1. La3InO6 in Cmc21, (010) surface, ending in 2 O over O and 3 La, from the bulk band edges: HSE surface electron affinity 2.57 eV
2. tetragonal InY₅Zn₄ in P4/mmm: r²SCAN σ_abs/V for a small spherical nanoparticle in water at λ = 400–700 nm 15 μm²/μm³, σ_abs/V for a small spherical nanoparticle in water at λ = 700–1350 nm 5.3 μm²/μm³
3. monoclinic AsGaNa in C2/m: B3LYP atomic volume 24.4 Å³ per atom
4. rhombohedral La₃Ni₂Rh₇ in R3̄m: r²SCAN imaginary part of the interband dielectric function at 3 eV 17, imaginary part of the interband dielectric function at 5 eV 8.2
5. monoclinic zirconium oxide in P2₁/c, F-La pair (Fᵢ–La_Zr): r²SCAN (remark: the host may rearrange around La_Zr–F_i(0)) transition level ε(0/-2) measured from the VBM 1.16 eV
6. La12ScAl3 in P4/mmm: r²SCAN σ_abs/V for a small spherical nanoparticle in water at λ = 400–700 nm 14 μm²/μm³, σ_abs/V for a small spherical nanoparticle in water at λ = 700–1350 nm 3.4 μm²/μm³
7. Fd-3m ZnAl2O4(110) on F-43m ZnSe(110): r2SCAN+rVV10 interfacial work of separation 1.03 J/m², shortest film–substrate distance 1.96 Å, interfacial dipole energy -0.266 eV
8. orthorhombic MoO₃Y in Pnma: HSE (remark: without scattering by spins) BTE-calculated a-axis lattice thermal conductivity κL at T = 300 K at the HSE06 level 3.11 W/m-K, κph,b (300 K, HSE06 BTE) 2.20 W/m-K, c-axis κl at T = 300 K obtained by solving the BTE at the HSE06 level 2.08 W/m-K, average lattice thermal conductivity without isotope scattering at 300 K from the Boltzmann transport equation using HSE06 2.48 W/m-K, κL along the highest-κL direction (BTE, HSE06, 300 K) 3.11 W/m-K